Computed values

Within DFT (r2SCAN), Ba4Nb2O9 (space group P321) is found to have a total magnetic moment per formula unit of 0.00 μB.

TaWSi4 (space group P4/nmm) was studied in DFT (r2SCAN), where its magnetic moment equals 0.00 μB/formula unit.

Within DFT (r2SCAN), monoclinic copper rhodium oxide Cu$_{2}$RhO$_{5}$ (space group C2/c, monoclinic) is found to have a magnetic moment of 0.00 μB per formula unit.

Within DFT (r2SCAN), monoclinic chromium iron arsenide Cr$_{3}$FeAs$_{4}$ (space group P2/m, monoclinic) is found to have a net magnetisation per formula unit of 10.13 Bohr magnetons.

Bi2RuFeO6 (space group R3) was studied in DFT (r2SCAN) (remark: not the ground state), where its total spin moment equals 3.99 μB per formula unit.

Within DFT (r2SCAN), Y5Ni2Au3Pb5 (space group Imm2) is found to have a total magnetic moment of 0.00 μB per formula unit.

orthorhombic yttrium copper telluride Y$_{7}$Cu$_{2}$Te$_{2}$ (space group Imm2, orthorhombic) was studied in r2SCAN+rVV10 (remark: the magnetic order is undecided), where its net magnetic moment equals 0.00 μB/formula unit.

hexagonal intermetallic MnPtAl (space group P6$_{3}$/mmc, hexagonal) was studied in DFT (r2SCAN), where its total magnetic moment per formula unit equals 4.01 μB.

Within r2SCAN+U, tetragonal potassium lithium titanium fluoride KLiTiF$_{6}$ (space group P4/nmm, tetragonal) is found to have a magnetic moment of 0.00 μB per formula unit.

L10 PdAu was studied in DFT (r2SCAN), where its total spin moment equals 0.00 μB per formula unit.

Within r2SCAN+U, tetragonal Cu$_{2}$GeO$_{4}$ (space group P4$_{2}$/mcm, tetragonal) is found to have a total spin moment of 0.00 μB/formula unit.

Within PBE0, ferrotapiolite (iron(II) tantalate) (remark: other calculations of this phase find no net moment) is found to have a magnetic moment of 4.00 μB/formula unit.